First-principles data

Crystal, Space group, Method, Result
Ti3IrSi4, Pm, DFT (LDA), unit cell volume (8 atoms) 111.0 Å³; volume per atom 13.88 Å³
LiNaNb2O6, #146, DFT (PBE), unit cell volume (hexagonal axes) 352.8 Å³; number of formula units Z 3
B2Cr5Ge, #140, DFT (PBEsol), unit cell volume (Z = 4) 323.8 Å³
GaB5N4P2, Amm2, GFN1-xTB (tight binding), unit cell volume (24 atoms) 308.8 Å³; volume per atom 12.87 Å³
ordered Mg0.25Zn0.75O, #38, PBEsol+D3(BJ), unit cell volume 194.2 Å³; number of atoms in the cell 16
RhIr2Al4, R-3m, DFT (r2SCAN), "unit cell volume (hexagonal axes, Z = 3) 309.8 Å³"
Cd2S3Sn, #164, r2SCANh, unit cell volume (Z = 1) 129.8 Å³
ordered CdS0.5Se0.5, #31, Stillinger-Weber (force field), unit cell volume (8 atoms) 209.8 Å³
AlB4Ir2Ti3, #194, DFT (r2SCAN), unit cell volume (20 atoms) 221.0 Å³; volume per atom 11.05 Å³
Pb5Se6Sr, #12, optPBE-vdW, unit cell volume 736.1 Å³; number of atoms in the cell 24; volume per atom 30.67 Å³
AlFe2Y, #51, DFT (r2SCAN), unit cell volume 138.8 Å³; number of formula units Z 2
Ag6Au3BiSn2, #156, hybrid DFT (HSE06), unit cell volume (Z = 1) 239.5 Å³; volume per atom 19.96 Å³